Within optPBE-vdW, Y2Co2SiGe in Imma is found to have a conventional cell volume (24 atoms) of 429.2 Å³.

RuTe2 in C2/m was studied in r²SCAN+rVV10, where its conventional cell volume equals 297.4 Å³ and its number of formula units Z equals 4.